- Li3YAs2 in P-3m1: mBEEF cell volume V 103.2 Å³, number of formula units Z 1
- Mg2ScNi9 in R-3m: DFT-r2SCAN cell volume V (hexagonal axes, 36 atoms) 453.7 Å³
- SnSi4Ge5 in I-4: PET-MAD-S 1.6 (machine-learned potential) cell volume V 452.8 Å³, number of formula units Z 2
- TiCu8 in I4/mmm: DFT-r2SCAN cell volume V (Z = 2) 216.7 Å³
- FeNi2Rh in I-4m2: DFT-r2SCAN cell volume V (Z = 2) 95.20 Å³
- PdSe2 in Pa-3: DFT-r2SCAN cell volume V 242.5 Å³, number of atoms in the cell 12, volume per atom 20.21 Å³
- Mg2ZnSSe2 in Imm2: DFT-HSE06 cell volume V (12 atoms) 288.5 Å³
- KCrF3 in Fmmm: r2SCAN+U cell volume V 579.6 Å³, number of formula units Z 8, volume per atom 14.49 Å³